| compound | space group | functional | result |
|---|---|---|---|
| monoclinic RhTi23O48 | Cm | r2SCAN+U | cell volume V (Z = 2) 1725 Å³ |
| orthorhombic Cs2Pb2Cl3Br3 | Pmmm | DFT-LDA | unit cell volume 360.9 Å³; number of formula units Z 1 |
| rock-salt LaTe | Fm-3m | DFT-LDA | cell volume 255.3 Å³; number of atoms in the cell 8; volume per atom 31.91 Å³ |
| YPtNbO6 | Pna21 | DFT (r2SCAN) | volume of the conventional unit cell 433.1 Å³; number of atoms in the cell 36 |
| Be4B6O12S | I-43m | DFT (r2SCAN) | unit cell volume 367.1 Å³; number of formula units Z 2; volume per atom 7.980 Å³ |
| rhombohedral RbAuC2N2 | R-3 | DFT (PBE) | cell volume (hexagonal axes) 1473 Å³; number of atoms in the cell 54; volume per atom 27.28 Å³ |
| trigonal vanadium ditelluride | P-3m1 | r2SCAN+D3(BJ) | conventional cell volume (3 atoms) 76.85 Å³; volume per atom 25.62 Å³ |
| orthorhombic NaAcPb2Se2S2 | Imm2 | r2SCAN+rVV10 | volume of the conventional unit cell 446.5 Å³; number of formula units Z 2 |
| rhombohedral TiTa2C2 | R-3m | DFT (r2SCAN) | unit cell volume (hexagonal axes, 15 atoms) 185.4 Å³ |
| tetragonal Cu2InAlTe4 | I-4 | PET-MAD-S 1.6+D3(BJ) (machine-learned potential) | conventional cell volume (16 atoms) 452.6 Å³ |
| tetragonal PdAuAgIn | P4_2/mmc | WC | unit-cell volume 136.3 Å³; number of atoms in the cell 8 |
| Mg2La2Ag2Si3Ge | C2 | DFT (r2SCAN) | unit cell volume (20 atoms) 413.5 Å³ |
| tetragonal Pb4PBiO | I4mm | hybrid DFT (HSE06) | unit cell volume (14 atoms) 386.9 Å³ |
| cubic Rh7Ag | Fm-3m | hybrid DFT (HSE06) | cell volume V 445.4 Å³; number of formula units Z 4; volume per atom 13.92 Å³ |
| monoclinic BiRh3S6 | C2/m | r2SCAN+rVV10 | unit cell volume 730.8 Å³; number of formula units Z 4; volume per atom 18.27 Å³ |
| monoclinic WSe3O12 | C2 | MACE-MPA-0 (machine-learned potential) | unit cell volume (32 atoms) 341.2 Å³ |
| trigonal Si3Ge2Sn | P3m1 | DFT (PBE) | volume of the unit cell 143.2 Å³; number of formula units Z 1 |
| orthorhombic InB6N7 | Fmm2 | GFN1-xTB (tight binding) | unit cell volume (56 atoms) 574.8 Å³ |
| InHBrI | P3m1 | rev-vdW-DF2 | cell volume V 373.2 Å³; number of formula units Z 4; volume per atom 23.32 Å³ |
| monoclinic ScIrO4 | P2/c | DFT (r2SCAN) | conventional cell volume 136.1 Å³; number of atoms in the cell 12; volume per atom 11.34 Å³ |
| defect chalcopyrite CdAl2Te4 | - | DFT-LDA | volume of the unit cell 431.8 Å³; number of atoms in the cell 14 |
| rhombohedral Y3Sc2In2N7 | R-3m | r2SCAN+D3(BJ)-ATM | unit cell volume (hexagonal axes, Z = 3) 546.8 Å³ |
| rhombohedral Cu2Al3 | R-3m | DFT (PBE) | volume of the conventional unit cell (hexagonal axes, Z = 3) 215.7 Å³ |
| orthorhombic Ba3Al3Si | Imm2 | DFT (r2SCAN) | volume of the unit cell 468.4 Å³; number of atoms in the cell 14 |